DFT results

r²SCAN run on Rh8Zn5B4 (space group Cmmm) finished: resistivity at 300 K of a square wire 8 nm wide in r2SCAN, with any correction for spin-orbit coupling = 19.0 μΩ cm, Drude lifetime of the electrons at 300 K = 22.32 fs, phonon-limited resistivity at 77 K by Ziman's formula in r2SCAN, with any correction for spin-orbit coupling = 2.09 μΩ cm, plasma energy in r2SCAN = 3.95 eV, rise of the phonon-limited resistivity with temperature at 300 K in r2SCAN, with any correction for spin-orbit coupling = 0.384 % per K, ratio of the highest to the lowest resistivity by direction in r2SCAN, with any correction for spin-orbit coupling = 2.85